Calculated properties

r2SCAN+rVV10 run on C3H4CuN3S [P2_1/c] finished: S_vib(50 K) = 14 J/(mol K), S_vib(100 K) = 44 J/(mol K), S_vib(200 K) = 102 J/(mol K), S_vib(298 K) = 150 J/(mol K), S_vib(600 K) = 266 J/(mol K), S_vib(1000 K) = 380 J/(mol K)
r2SCAN+U run on BaCrAsO6 [P312] finished: S_vib(50 K) = 16.2 J/(mol K), S_vib(100 K) = 49.5 J/(mol K), S_vib(200 K) = 114.3 J/(mol K), S_vib(298 K) = 171.9 J/(mol K), S_vib(600 K) = 303.3 J/(mol K), S_vib(1000 K) = 411.3 J/(mol K)
r2SCAN+rVV10 run on molybdenum sulfide selenide (MoSeS) [P-6m2] finished: S_vib(50 K) = 4.8 J/(mol K), S_vib(100 K) = 18.6 J/(mol K), S_vib(200 K) = 49.5 J/(mol K), S_vib(298 K) = 74.1 J/(mol K), S_vib(600 K) = 122.7 J/(mol K), S_vib(1000 K) = 160.2 J/(mol K)
r2SCAN run on La7Ni3 intermetallic [P6_3mc] finished: S_vib(50 K) = 116 J/(mol K), S_vib(100 K) = 253 J/(mol K), S_vib(200 K) = 415 J/(mol K), S_vib(298 K) = 512 J/(mol K), S_vib(600 K) = 685 J/(mol K), S_vib(1000 K) = 812 J/(mol K)
r2SCAN run on calcium copper oxide CaCu3O4 [Cmmm] finished: S_vib(50 K) = 13.6 J/(mol K), S_vib(100 K) = 48.8 J/(mol K), S_vib(200 K) = 122.4 J/(mol K), S_vib(298 K) = 182.4 J/(mol K), S_vib(600 K) = 307.2 J/(mol K), S_vib(1000 K) = 405.6 J/(mol K)
r2SCAN run on scandium arsenide Sc3As2 [Pnma] finished: S_vib(50 K) = 9.5 J/(mol K), S_vib(100 K) = 42.5 J/(mol K), S_vib(200 K) = 106.0 J/(mol K), S_vib(298 K) = 150.5 J/(mol K), S_vib(600 K) = 234.5 J/(mol K), S_vib(1000 K) = 297.5 J/(mol K)
r2SCAN run on AuGa intermetallic [Pnma] finished: S_vib(50 K) = 16.8 J/(mol K), S_vib(100 K) = 39.6 J/(mol K), S_vib(200 K) = 70.0 J/(mol K), S_vib(298 K) = 89.2 J/(mol K), S_vib(600 K) = 123.4 J/(mol K), S_vib(1000 K) = 148.8 J/(mol K)
r2SCAN+rVV10 run on B1 barium telluride (BaTe) finished: S_vib(50 K) = 20.6 J/(mol K), S_vib(100 K) = 47.6 J/(mol K), S_vib(200 K) = 79.8 J/(mol K), S_vib(298 K) = 99.4 J/(mol K), S_vib(600 K) = 134.0 J/(mol K), S_vib(1000 K) = 159.4 J/(mol K); vs measured: standard entropy 99.6 J/(mol K) (298 K)
r2SCAN run on Be2(BO3)F [R-3c] finished: S_vib(50 K) = 4.9 J/(mol K), S_vib(100 K) = 17.5 J/(mol K), S_vib(200 K) = 47.6 J/(mol K), S_vib(298 K) = 78.4 J/(mol K), S_vib(600 K) = 161.0 J/(mol K), S_vib(1000 K) = 238.7 J/(mol K)
r2SCAN+U run on bismuth nickel aluminum oxide Bi2NiAlO6 [R3] finished: S_vib(50 K) = 18 J/(mol K), S_vib(100 K) = 57 J/(mol K), S_vib(200 K) = 141 J/(mol K), S_vib(298 K) = 213 J/(mol K), S_vib(600 K) = 367 J/(mol K), S_vib(1000 K) = 490 J/(mol K)
r2SCAN run on zirconium iron telluride Zr6FeTe2 [P-62m] finished: S_vib(50 K) = 28.8 J/(mol K), S_vib(100 K) = 108.0 J/(mol K), S_vib(200 K) = 234.0 J/(mol K), S_vib(298 K) = 317.7 J/(mol K), S_vib(600 K) = 471.6 J/(mol K), S_vib(1000 K) = 585.0 J/(mol K)
r2SCAN run on hafnium oxysulfide (HfOS) [P2_13] finished: S_vib(50 K) = 4.8 J/(mol K), S_vib(100 K) = 18.0 J/(mol K), S_vib(200 K) = 46.2 J/(mol K), S_vib(298 K) = 69.0 J/(mol K), S_vib(600 K) = 116.1 J/(mol K), S_vib(1000 K) = 153.0 J/(mol K)
r2SCAN+rVV10 run on Sr3Bi2Te2S4 [R-3m] finished: S_vib(50 K) = 66 J/(mol K), S_vib(100 K) = 174 J/(mol K), S_vib(200 K) = 333 J/(mol K), S_vib(298 K) = 436 J/(mol K), S_vib(600 K) = 624 J/(mol K), S_vib(1000 K) = 762 J/(mol K)
r2SCAN+U+rVV10 run on cesium titanium chloride CsTi2Cl7 [P2/c] finished: S_vib(50 K) = 50 J/(mol K), S_vib(100 K) = 131 J/(mol K), S_vib(200 K) = 260 J/(mol K), S_vib(298 K) = 349 J/(mol K), S_vib(600 K) = 516 J/(mol K), S_vib(1000 K) = 642 J/(mol K)
r2SCAN+rVV10 run on CoPt3O8 [R-3m] finished: S_vib(50 K) = 14 J/(mol K), S_vib(100 K) = 44 J/(mol K), S_vib(200 K) = 113 J/(mol K), S_vib(298 K) = 184 J/(mol K), S_vib(600 K) = 354 J/(mol K), S_vib(1000 K) = 498 J/(mol K)
r2SCAN+U run on CaLaBiFeO6 [Pc] finished: S_vib(50 K) = 19 J/(mol K), S_vib(100 K) = 66 J/(mol K), S_vib(200 K) = 164 J/(mol K), S_vib(298 K) = 243 J/(mol K), S_vib(600 K) = 403 J/(mol K), S_vib(1000 K) = 527 J/(mol K)